HgZn2Te3 (Cc), H_i defect by the study of a defect in DD-RSH-CAM (with r2SCAN+rVV10's lattice and size correction) => defect's acceptor level by DD-RSH-CAM, above the valence-band top 1.20 eV, defect's deepest level by DD-RSH-CAM, from the nearer band edge 0.60 eV, interstitial hydrogen's donor level below the conduction-band bottom, by DD-RSH-CAM 0.60 eV, formation energy of interstitial H⁺ at the valence-band top, from H2 gas, by DD-RSH-CAM 1.12 eV